DFT results

| Formula | Space group | Functional | ΔEf [eV atom⁻¹] |
|---|---|---|---|
| Nb6MnFe | I4/mmm | r2SCAN | 0.05 |
| TaO(AsO4) | C2 | r2SCANh | -2.22 |
| CsLaCoCl6 | C2 | r2SCAN+U+rVV10 | -2.03 |
| Al2B2N3P | R3m | rev-vdW-DF2 | -0.72 |